First-principles data

formula & symmetry & method & result \\
\hline
InNiAu$_2$ & I$\bar{4}$m2 & PBEsol & bulk modulus B$_0$ 155 GPa \\
Mn$_3$AsO$_8$ & P6$_3$mc & r2SCAN+U & magnetic moment at the Mn site 2.96 μB \\
In$_2$Au$_4$CuSr & R$\bar{3}$m & r2SCAN & Cu 3d orbital occupancy per atom 9.8; occupied Cu 3d band centre relative to E$_F$ -2.38 eV; Au 5d orbital occupancy per atom 9.7; occupied Au 5d band centre relative to E$_F$ -4.73 eV; In 5s orbital occupancy per atom 1.4; occupied In 5s band centre relative to E$_F$ -5.79 eV \\
MnNa$_2$Cl$_6$ & R$\bar{3}$ & r2SCAN+U+rVV10 & ∂E$_g$/∂p -81.3 meV/GPa; calculated derivative of the band gap with respect to ln V 1.42 eV; calculated volume deformation potential of the minimum direct band gap 0.57 eV; log-log slope of magnetic moment versus volume 0.18; bulk modulus 17.4 GPa \\